Computed values

With r2SCAN+rVV10, we obtain for C14H14MnN10 (P2_1/c) an elastic constant (C11) of 31.0 GPa, an elastic constant (C12) of 16.9 GPa, an elastic constant (C13) of 20.6 GPa, an elastic constant (C22) of 31.5 GPa, an elastic constant (C23) of 24.9 GPa and an elastic constant (C33) of 27.0 GPa.
Calculations on Ti4GeSi7 (I2_12_12_1) with DFT (r2SCAN) yield an elastic constant (C44) of 110 GPa, an elastic constant (C55) of 118 GPa and an elastic constant (C66) of 79.1 GPa.
With r2SCAN+rVV10, we obtain for Ag2HgGeTe3Se (Cm) an elastic constant (C11) of 53.4 GPa, an elastic constant (C12) of 27.9 GPa, an elastic constant (C13) of 37.0 GPa, an elastic constant (C22) of 59.4 GPa, an elastic constant (C23) of 29.7 GPa and an elastic constant (C33) of 44.4 GPa.
Calculations on Zr2Ir (I4/mcm) with DFT (r2SCAN) yield an elastic constant (C11) of 194 GPa, an elastic constant (C12) of 172 GPa, an elastic constant (C13) of 81.5 GPa, an elastic constant (C33) of 215 GPa, an elastic constant (C44) of 41.9 GPa and an elastic constant (C66) of 28.3 GPa.
With DFT (r2SCAN), we obtain for BaCaPd2Ga2 (P-3m1) an elastic constant (C11) of 96.9 GPa, an elastic constant (C12) of 65.3 GPa, an elastic constant (C13) of 46.5 GPa, an elastic constant (C33) of 53.6 GPa, an elastic constant (C44) of 12.2 GPa and an elastic constant (C14) of 0.9 GPa.
Calculations on Ir5Zn (P4/mmm) with DFT (r2SCAN) yield an elastic constant (C11) of 597 GPa, an elastic constant (C12) of 153 GPa, an elastic constant (C13) of 209 GPa, an elastic constant (C33) of 417 GPa, an elastic constant (C44) of 152 GPa and an elastic constant (C66) of 160 GPa.
With r2SCAN+U, we obtain for Mn3GeO4 (Pmn21) an elastic constant (C44) of 2.3 GPa, an elastic constant (C55) of 14.1 GPa and an elastic constant (C66) of 33.6 GPa.
With DFT (r2SCAN), we obtain for Ba2Sr2PdAu2 (C2/m) an elastic constant (C46) of -2.7 GPa.
With DFT (r2SCAN), we obtain for eta-Zr4Ru2N an elastic constant (C11) of 300 GPa, an elastic constant (C12) of 129 GPa and an elastic constant (C44) of 83.2 GPa.
With DFT (r2SCAN), we obtain for Ti3C2As (P63/mmc) an elastic constant (C11) of 295 GPa, an elastic constant (C12) of 173 GPa, an elastic constant (C13) of 141 GPa, an elastic constant (C33) of 331 GPa and an elastic constant (C44) of 165 GPa.
Calculations on Y4IrIn (F-43m) with DFT (r2SCAN) yield an elastic constant (C11) of 115 GPa, an elastic constant (C12) of 44.3 GPa and an elastic constant (C44) of 29.5 GPa.
With r2SCAN and PBEsol+U, we obtain for Sr6Fe(CN2)2N3 (P2_12_12) an elastic constant (C11) of 122 GPa, an elastic constant (C12) of 45.2 GPa, an elastic constant (C13) of 36.8 GPa, an elastic constant (C22) of 101 GPa, an elastic constant (C23) of 36.4 GPa and an elastic constant (C33) of 99.1 GPa.